When TaMoReS6 (space group P1) is calculated with r²SCAN+rVV10, the bulk modulus B is 57 GPa. We ran r²SCAN + spin-orbit coupling on CuCoZrS4 (space group Imma) (remark: The undoped crystal's own electrons and holes change the coefficient by 10 μV/K or more up to 10¹⁸ per cm³ at 300 K, up to 10²⁰ at 600 K and up to 10²⁰ at 900 K, and the second set's often at heavier doping and lower temperature too. Those values, of which some even have their sign reversed, hang on the gap, and on giving electrons and holes the same relaxation time. r2SCAN usually makes a gap too narrow) and found that its thermoelectric power of the undoped crystal parallel to the a axis at 300 K is 91 uV/K, its thermoelectric power of the undoped crystal parallel to the a axis at 600 K is 34 uV/K, its thermoelectric power of the undoped crystal parallel to the a axis at 900 K is 10 uV/K, its b-axis Seebeck coefficient αb (undoped, T = 300 K) is -154 uV/K, its b-axis Seebeck coefficient αb (undoped, T = 600 K) is -83 uV/K and its b-axis Seebeck coefficient αb (undoped, T = 900 K) is -73 uV/K. When 12R-Rb2LiFeF6 (space group R-3m) is calculated with r²SCAN+U, the magnetic moment per atom is 0.00 μ_B/atom. When La2Cu4ZnGe3 (space group P-4m2) is calculated with r2SCAN, the bulk modulus B is 100 GPa. We ran r²SCAN+rVV10 shifted to the HSE06 gap on RbKSe5 (space group Cm) and found that its theoretical onset energy in excess of the band gap Eg is 0.35 eV, its direct absorption onset at α = 10 μm⁻¹ is 2.00 eV, its direct-transition absorption coefficient α(589 nm) is 15 per μm and its ideal solar cell efficiency for a 0.5 μm thick absorber with direct absorption only is 20.2 %. When Ba5P2OS (space group Cmc2_1) is calculated with r²SCAN+rVV10 and r²SCAN, the C11 is 76.3 GPa, the C12 is 31.5 GPa, the C13 is 27.8 GPa, the C22 is 46.0 GPa, the C23 is 28.7 GPa and the C33 is 38.0 GPa. We ran r2SCAN on Rb2LiLa(BO3)2 (space group P2_1/c) and found that its average partial charge on rubidium by Bader partitioning is 0.87 e, its average partial charge on lithium by Bader partitioning is 0.89 e, its average partial charge on lanthanum by Bader partitioning is 2.19 e, its average partial charge on boron by Bader partitioning is 2.38 e and its average partial charge on oxygen by Bader partitioning is -1.60 e. We ran HSE06 on Al2VO5 (space group Cmcm) (remark: the magnetic order is undecided) and found that its maximum local magnetic moment is 0.77 Bohr magnetons, its magnetisation μ0M is 0.15 T and its lowest energy among non-FM spin configurations, referenced to FM is 0.0 meV per magnetic atom. When Zn2Ga3Sn (space group Cmcm) is calculated with r2SCAN, the electron occupation of the 5s subshell per tin atom is 1.6, the centre of gravity of the occupied Sn 5s states with respect to the Fermi energy is -6.69 eV, the electron occupation of the 5p subshell per tin atom is 2.6 and the centre of gravity of the occupied Sn 5p states with respect to the Fermi energy is -3.46 eV. We ran PBEsol on LiTiPdGa (space group F-43m) and found that its volume per atom is 13.9 Å³ per atom. We ran HSE06 on K6Bi2SC4O16 (space group Fd-3) and found that its theoretical VBM–CBM gap is 0.00 eV. When InAlN2 (space group Pmc21) is calculated with r2SCAN, the electron occupation of the 2p subshell per nitrogen atom is 4.4 and the band center ε_2p − E_VBM of occupied N states is -2.36 eV. We ran HSE06 on AgGa3As2Se2 (space group P-4m2) ((110) in-plane biaxial strain of -1.2%) and found that its lowest zone-centre optic mode frequency (negative when imaginary) is 35.15 cm-1. We ran PET-MAD-S 1.6 (machine-learned potential) on InSn3 (1 0 0) (space group I4/mmm) (t_film = 4.7 Å) and found that its specific surface energy is 0.25 J m⁻². We ran r²SCAN and r²SCAN+rVV10 on Se2F (space group P1) (remark: signs depend on the cell's orientation) and found that its Pockels tensor component r33 is -6.18 pm/V, its Pockels tensor component r43 is -5.53 pm/V, its Pockels tensor component r23 is 5.31 pm/V, its Pockels tensor component r22 is -4.42 pm/V, its Pockels tensor component r61 is -4.41 pm/V and its Pockels tensor component r32 is -3.04 pm/V. When C4H6N4O3Se2 (space group P-1) (under an applied pressure of 3 GPa) is calculated with r²SCAN+D3(BJ), the volume per atom is 9.8 Å³ per atom.